First-principles data

Formula	Symmetry	Functional	Result
SrGeF4	P4/nmm	r2SCAN+rVV10	volume of the unit cell 168.6 Å³; number of formula units Z 2
CuSe₂Y	P3m1	DFT-HSE06	volume of the unit cell (4 atoms) 93.45 Å³